DFT results

tetragonal CHN / LDA / conventional cell volume: 65.71 Å³ / number of atoms in the cell: 6
FeGa2Sn [P-421m] / r²SCAN / conventional cell volume (Z = 20): 1423 Å³ / volume per atom: 17.79 Å³
LiSrTa2O6(OH) [Ama2] / r²SCAN / conventional cell volume: 576.5 Å³ / number of formula units Z: 4
Ti3MnFe4Co4Si4 [Fm-3m] / r²SCAN / conventional cell volume (128 atoms): 1444 Å³ / volume per atom: 11.28 Å³
Ag2Au2Bi [C2/m] / r²SCAN / conventional cell volume (Z = 2): 198.2 Å³
Ca3Pd4P4 [Pmmm] / r²SCAN / conventional cell volume: 200.8 Å³ / number of formula units Z: 1
SrCaAg2As2 [P-3m1] / r²SCAN / conventional cell volume: 141.4 Å³ / number of formula units Z: 1 / volume per atom: 23.56 Å³
Pb6CdTe7 [I4/mmm] / GFN1-xTB (tight binding) / conventional cell volume: 842.9 Å³ / number of formula units Z: 2